compound; symmetry; functional; result
tetragonal Ti2Bi; I4/mmm; r²SCAN; "energy above the ground-state hull 0.0 meV/atom; atomisation energy per atom 4.13 eV atom⁻¹; N(E_F) 0.49 per eV per atom; unenhanced Sommerfeld coefficient γ 3.48 mJ/(mol K²); density 7.83 g/cm³; formation energy with SOC -0.215 eV atom⁻¹"
monoclinic Fe2Co7Ni; C2/m; r²SCAN; "energy above the ground-state hull 106 meV/atom; atomisation energy per atom 4.70 eV atom⁻¹; N(E_F) 0.84 per eV per atom; unenhanced Sommerfeld coefficient γ 19.7 mJ/(mol K²); density 8.80 g/cm³"
monoclinic Ba3Zn2Ga4; C2/m; r²SCAN; "energy above the ground-state hull 37 meV/atom; atomisation energy per atom 2.70 eV atom⁻¹; N(E_F) 0.42 per eV per atom; unenhanced Sommerfeld coefficient γ 8.91 mJ/(mol K²); density 5.51 g/cm³"
zinc-blende Si0.5Ge0.5; F-43m; PET-OMAD-S (machine-learned potential); "orientation-averaged linear thermal expansion coefficient α_L(300 K) 3.664 ppm/°C; overall Grueneisen parameter (T = 300 K) 0.496; constant-pressure heat capacity at 300 K 21.65 J/(mol K); S(298.15 K) 26.08 J/(mol K)"
cubic perovskite BaNbO3; Pm-3m; PET-OMAD-S (machine-learned potential); "minimum optical phonon frequency ω_min at the Γ point (imaginary modes negative) 130.8 1/cm; orientation-averaged linear thermal expansion coefficient α_L(300 K) 6.987 ppm/°C; overall Grueneisen parameter (T = 300 K) 1.489; constant-pressure heat capacity at 300 K 103.40 J/(mol K); S(298.15 K) 111.75 J/(mol K)"
Rh3Pb; Fmmm; PBEsol+DMFT; γ_el 20.320 mJ/(mol K²)
tetragonal SrLa3Ge8; P-4m2; r²SCAN; "energy above the ground-state hull 26 meV/atom; atomisation energy per atom 4.41 eV atom⁻¹; N(E_F) 0.45 per eV per atom; unenhanced Sommerfeld coefficient γ 12.8 mJ/(mol K²); density 6.14 g/cm³"
orthorhombic AuGeTe; Pca21; r²SCAN; "energy above the ground-state hull 44 meV/atom; atomisation energy per atom 3.22 eV atom⁻¹; N(E_F) 0.48 per eV per atom; unenhanced Sommerfeld coefficient γ 3.39 mJ/(mol K²); density 9.33 g/cm³; formation energy with SOC -0.039 eV atom⁻¹"
monoclinic Ca2LaRuO6; Pc; r²SCAN; "phonon entropy at 50 K 14 J/(mol K); phonon entropy at 100 K 53 J/(mol K); phonon entropy at 200 K 140 J/(mol K); phonon entropy at 298 K 212 J/(mol K); phonon entropy at 600 K 367 J/(mol K); phonon entropy at 1000 K 489 J/(mol K)"
tetragonal HfTiMoCo; P4mm; r²SCAN; "energy above the ground-state hull 88 meV/atom; atomisation energy per atom 5.53 eV atom⁻¹; N(E_F) 0.80 per eV per atom; unenhanced Sommerfeld coefficient γ 7.56 mJ/(mol K²); density 10.01 g/cm³; formation energy with SOC -0.187 eV atom⁻¹"
Sc4Ir7Si6; Im-3m; r²SCAN; "molar heat capacity at constant volume at 50 K 90 J/(mol K); molar heat capacity at constant volume at 100 K 216 J/(mol K); molar heat capacity at constant volume at 200 K 338 J/(mol K); molar heat capacity at constant volume at 298 K 381 J/(mol K); molar heat capacity at constant volume at 600 K 413 J/(mol K); molar heat capacity at constant volume at 1000 K 420 J/(mol K)"
Ca5Ga2Sb6; Pbam; r²SCAN+rVV10, quasi-harmonic to first order, at constant pressure, with the electrons' part, if any; r2SCAN-calculated heat capacity Cp at 300 K 318 J/(mol K)